Simulation summary

Ac(NO3)(OH)2 [P2_1]
functional: r2SCAN+rVV10
conventional cell volume (18 atoms): 202.0 Å³

InGaN2 [P3m1]
functional: DFT (PBEsol)
conventional cell volume: 53.59 Å³
number of formula units Z: 1